With r2SCAN+rVV10, we obtain for TcNa2Br6 in P2_1/c a VB1–VB2 splitting in the spin channel of the VBM of 0.00 eV.